Computed values

formula & symmetry & method & result \\
\hline
tetragonal La$_{2}$PdZn$_{4}$Si$_{3}$ & #115 & DFT-r2SCAN & mean Bader basin volume (La) 21.8 Å³; mean Bader basin volume (Pd) 20.6 Å³; mean Bader basin volume (Zn) 15.0 Å³; mean Bader basin volume (Si) 20.8 Å³ \\
trigonal BaCaAg$_{2}$In$_{2}$ & #164 & DFT-r2SCAN & mean Bader basin volume (Ba) 31.6 Å³; mean Bader basin volume (Ca) 14.3 Å³; mean Bader basin volume (Ag) 30.5 Å³; mean Bader basin volume (In) 32.3 Å³ \\
KNaAuP & P21/m & r2SCAN+rVV10 & mean Bader basin volume (K) 20.5 Å³; mean Bader basin volume (Na) 10.9 Å³; mean Bader basin volume (Au) 29.7 Å³; mean Bader basin volume (P) 35.7 Å³ \\
hexagonal ScCu$_{2}$In & #194 & DFT-r2SCAN & mean Bader basin volume (Sc) 11.5 Å³; mean Bader basin volume (Cu) 17.0 Å³; mean Bader basin volume (In) 21.5 Å³ \\
orthorhombic YPtGeSi & #63 & DFT-r2SCAN & mean Bader basin volume (Y) 15.8 Å³; mean Bader basin volume (Pt) 25.4 Å³; mean Bader basin volume (Ge) 22.9 Å³; mean Bader basin volume (Si) 11.1 Å³ \\
rhombohedral CaSn(SO$_{4}$)$_{3}$ & #161 & DFT-r2SCAN & mean Bader basin volume (Ca) 12.6 Å³; mean Bader basin volume (Sn) 9.6 Å³; mean Bader basin volume (S) 3.5 Å³; mean Bader basin volume (O) 16.5 Å³ \\
4H-copper & - & DFT-r2SCAN & mean Bader basin volume (Cu) 11.4 Å³ \\
orthorhombic Cs$_{3}$CrF$_{7}$ & #55 & r2SCAN+U & mean Bader basin volume (Cs) 34.5 Å³; mean Bader basin volume (Cr) 6.3 Å³; mean Bader basin volume (F) 15.5 Å³ \\